DFT results

| Compound | Symmetry | observed | Functional | Remark | Result |
|---|---|---|---|---|---|
| double perovskite ScNaCs₂Br₆ | - | - | PBEsol | - | one-third of the trace of the high-frequency dielectric tensor 3.409; n_∞ (orientational average) 1.846; linear birefringence (e-ray index minus o-ray index) 0.000; lowest Γ-point phonon frequency excluding acoustic modes (imaginary reported as negative) 13.06 cm⁻¹ |
| La₄C₂Cl₅ | Immm | - | r2SCAN+rVV10 | - | V/N 24 Å3/atom |
| Co₆Fe₅Ge | Immm | - | r²SCAN | metallic, and in good metals electrons carry most of the heat | bulk modulus divided by modulus of rigidity 1.73; longitudinal sound velocity v_L 6.41 km s⁻¹; transverse speed of sound 3.66 km s⁻¹; average elastic wave velocity v_m 4.07 km s⁻¹; Debye temperature 536 K; amorphous limit of the lattice thermal conductivity 1.5 W/mK |
| PtYbGe | Pnma | - | r²SCAN | - | average net Bader charge per Yb atom 1.49 e; average net Bader charge per Pt atom -1.39 e; average net Bader charge per Ge atom -0.10 e |
| CuDyOSe | P4/nmm | - | r2SCAN shifted to the HSE06 gap | 4f levels left out | computed onset–gap separation (E_onset − E_gap) 0.05 eV; direct-transition absorption onset at α = 10 × 10⁴ cm⁻¹ 3.53 eV; direct contribution to the absorption coefficient at 589 nm 0.00 per μm; theoretical maximum power conversion efficiency of a 0.5 μm thick solar cell from direct absorption 12.7 % |
| CoAgS₂ | R3̄m | - | r2SCAN + spin-orbit coupling | The undoped crystal's own electrons and holes change the coefficient by 10 μV/K or more up to 10¹⁹ per cm³ at 600 K and up to 10²⁰ at 900 K, and the second set's often at heavier doping and lower temperature too. Those values, of which some even have their sign reversed, hang on the gap, and on giving electrons and holes the same relaxation time. r2SCAN usually makes a gap too narrow. HSE06 gives these bands a gap of 1.23 eV | σ_a/τ (undoped, 300 K) 6e-05 ×10¹⁸ per Ω m s; σ_a/τ (undoped, 600 K) 0.051 ×10¹⁸ per Ω m s; σ_a/τ (undoped, 900 K) 0.64 ×10¹⁸ per Ω m s; undoped electrical conductivity over relaxation time along the c axis at room temperature 8.4e-05 ×10¹⁸ per Ω m s; undoped electrical conductivity over relaxation time along the c axis at 600 K 0.066 ×10¹⁸ per Ω m s; undoped electrical conductivity over relaxation time along the c axis at 900 K 0.77 ×10¹⁸ per Ω m s |
| V₂CoRb₂O₇ | P4̄2₁m | - | r2SCAN+U | - | spin splitting between the valence band edges 0.31 eV; opposite-spin conduction band edge above the CBM 0.07 eV |
| MgB₂O₇H₆ | P4₂/n | MgB2O7H6 (pinnoite, P42): density 2.2 g/cm³ | r²SCAN | - | energy above the convex hull 0.0 meV atom⁻¹; cohesive energy 4.81 eV/atom; mass density 2.32 g/cc |